[DFT-PBEsol] MgZr₃ in Pmmm, on the lattice of Zr3Zn: lowest zone-center optical phonon frequency (negative if imaginary) = 117.0 cm-1, total EPC strength λ = 1.019, electronic MFP λ_e (T = 300 K) = 2.888 nm
[DFT-r2SCAN] Sr₄Te₃ in R3̄m, +2% uniaxial strain along [11-20]: lowest zone-center optical phonon frequency (negative if imaginary) = 37.43 cm-1
[DFT-r2SCAN] Cd₂Pb₂S₃Se in R3̄m: lowest zone-center optical phonon frequency (negative if imaginary) = 42.48 cm-1, directionally averaged lattice thermal conductivity κ_L at 300 K = 1.052 W m⁻¹ K⁻¹, basal-plane (⊥ c) lattice thermal conductivity at T = 300 K = 1.052 W m⁻¹ K⁻¹, lattice thermal conductivity in the c direction at 300 K = 1.051 W m⁻¹ K⁻¹, lattice thermal conductivity (κ_xx + κ_yy + κ_zz)/3 at 300 K with one isotope per element = 1.053 W m⁻¹ K⁻¹
[PET-OMAD-S (machine-learned potential)] TaW₃ in Immm, +2% biaxial strain in the (001) plane: lowest zone-center optical phonon frequency (negative if imaginary) = 144.0 cm-1
[DFT-PBEsol] SrAgI2Br in C2, on the lattice of BaAgI2Br: lowest zone-center optical phonon frequency (negative if imaginary) = 23.67 cm-1, ε_∞ (isotropic average) = 4.332, polarization-averaged long-wavelength refractive index = 2.081
[DFT-PBEsol] LaSeO3F in P-1, -4.5% uniaxial strain along [001], other dimensions held: lowest zone-center optical phonon frequency (negative if imaginary) = 33.00 cm-1, ε_∞ (isotropic average) = 3.062, polarization-averaged long-wavelength refractive index = 1.750
[DFT-r2SCAN] BiInO₈Ta₂ in P1̄, -0.8% biaxial strain in the (001) plane: lowest zone-center optical phonon frequency (negative if imaginary) = 53.43 cm-1
[DFT-PBEsol] Cd₃S₄Sn in P4/mmm: lowest zone-center optical phonon frequency (negative if imaginary) = 42.91 cm-1
[DFT-r2SCAN] gallium orthoniobate in C2/m, +1.5% biaxial strain in the (001) plane, other dimensions held: lowest zone-center optical phonon frequency (negative if imaginary) = 102.7 cm-1, ε_∞ (isotropic average) = 4.245, polarization-averaged long-wavelength refractive index = 2.060
[PET-OMAD-S (machine-learned potential)] CsScO2 in P4/nmm: lowest zone-center optical phonon frequency (negative if imaginary) = 58.73 cm-1, directionally averaged lattice thermal conductivity κ_L at 300 K = 3.741 W m⁻¹ K⁻¹, basal-plane (⊥ c) lattice thermal conductivity at T = 300 K = 4.880 W m⁻¹ K⁻¹, lattice thermal conductivity in the c direction at 300 K = 1.464 W m⁻¹ K⁻¹, lattice thermal conductivity (κ_xx + κ_yy + κ_zz)/3 at 300 K with one isotope per element = 3.748 W m⁻¹ K⁻¹
[DFT (LDA)] AgBrCaSe in R3̄m: lowest zone-center optical phonon frequency (negative if imaginary) = 39.68 cm-1
[PET-OMAD-S (machine-learned potential)] Hf3Zr in Pmm2: lowest zone-center optical phonon frequency (negative if imaginary) = 64.73 cm-1
[DFT-r2SCAN] CrFeMn₂Ti₂ in C2/m, on the lattice of Zr2CrMn2Fe (remark: doubtful): lowest zone-center optical phonon frequency (negative if imaginary) = 72.47 cm-1
[DFT-r2SCAN] AlIn₂Sb₃ in Cmc2₁: lowest zone-center optical phonon frequency (negative if imaginary) = 36.33 cm-1, directionally averaged lattice thermal conductivity κ_L at 300 K = 11.42 W m⁻¹ K⁻¹, lattice thermal conductivity (κ_xx + κ_yy + κ_zz)/3 at 300 K with one isotope per element = 11.48 W m⁻¹ K⁻¹
[SevenNet-0 (machine-learned potential)] Fe8Pd3Pt2Ni3 in Amm2: lowest zone-center optical phonon frequency (negative if imaginary) = 48.05 cm-1
[DFT-PBEsol] ScZn₂ in P3̄m1: lowest zone-center optical phonon frequency (negative if imaginary) = 85.93 cm-1
[MACE-MPA-0 (machine-learned potential)] Fe₂Ge₂La in I4/mmm, -0.8% uniaxial strain along [100]: lowest zone-center optical phonon frequency (negative if imaginary) = 84.83 cm-1
[DFT-PBEsol] CaInSeS in R3m: lowest zone-center optical phonon frequency (negative if imaginary) = 80.50 cm-1
[DFT-PBEsol] gallium sesquitelluride in I4₁md, +0.75% biaxial strain in the (001) plane: lowest zone-center optical phonon frequency (negative if imaginary) = 26.14 cm-1
[DFT-HSE06] Au₂GaY₃ in P4/mmm, -0.75% uniaxial strain along [100]: lowest zone-center optical phonon frequency (negative if imaginary) = 48.50 cm-1
[GFN1-xTB (tight binding)] NbSSe₃W in P3m1: lowest zone-center optical phonon frequency (negative if imaginary) = 13.62 cm-1
[DFT-HSE06] Co₂LaSiSn in I4mm: lowest zone-center optical phonon frequency (negative if imaginary) = 132.0 cm-1
[SOGGA] As₂Cs₂K₂Zn in R3̄m, on the lattice of Cs2K2ZnSb2: lowest zone-center optical phonon frequency (negative if imaginary) = 33.58 cm-1
[optB88-vdW] Be₃Se₄Zn in P4̄3m, at 7.5 GPa: lowest zone-center optical phonon frequency (negative if imaginary) = 98.83 cm-1
[vdW-DF-cx] 1T-niobium(IV) selenide, +1.5% uniaxial strain along [1-100]: lowest zone-center optical phonon frequency (negative if imaginary) = 145.4 cm-1
[GFN1-xTB (tight binding)] NbS2 in R-3m, -0.5% biaxial strain in the (0001) plane: lowest zone-center optical phonon frequency (negative if imaginary) = 163.3 cm-1
[DFT-r2SCAN] GaAl4N5 in I-4: lowest zone-center optical phonon frequency (negative if imaginary) = 252.4 cm-1, directionally averaged lattice thermal conductivity κ_L at 300 K = 103.7 W m⁻¹ K⁻¹, basal-plane (⊥ c) lattice thermal conductivity at T = 300 K = 107.0 W m⁻¹ K⁻¹, lattice thermal conductivity in the c direction at 300 K = 97.04 W m⁻¹ K⁻¹, lattice thermal conductivity (κ_xx + κ_yy + κ_zz)/3 at 300 K with one isotope per element = 107.3 W m⁻¹ K⁻¹
[DFT-r2SCAN] Ta2CrCu in Fm-3m: lowest zone-center optical phonon frequency (negative if imaginary) = 148.2 cm-1
[DFT-PBEsol] LaCuS2 in P3m1, at 3 GPa: lowest zone-center optical phonon frequency (negative if imaginary) = 85.93 cm-1, ε_∞ (isotropic average) = 9.222, polarization-averaged long-wavelength refractive index = 3.037, linear birefringence (e-ray index minus o-ray index) = 0.003
[DFT-r2SCAN] KRbAu2 in P4/mmm: lowest zone-center optical phonon frequency (negative if imaginary) = 37.10 cm-1
[DFT-PBEsol] L12 Pd₃Pt in Pm3̄m, -2% biaxial strain in the (001) plane: lowest zone-center optical phonon frequency (negative if imaginary) = 134.2 cm-1
[DFT-PBEsol] GeSiO4 in I-4: lowest zone-center optical phonon frequency (negative if imaginary) = 146.1 cm-1, directionally averaged lattice thermal conductivity κ_L at 300 K = 12.55 W m⁻¹ K⁻¹, basal-plane (⊥ c) lattice thermal conductivity at T = 300 K = 14.12 W m⁻¹ K⁻¹, lattice thermal conductivity in the c direction at 300 K = 9.418 W m⁻¹ K⁻¹, lattice thermal conductivity (κ_xx + κ_yy + κ_zz)/3 at 300 K with one isotope per element = 12.67 W m⁻¹ K⁻¹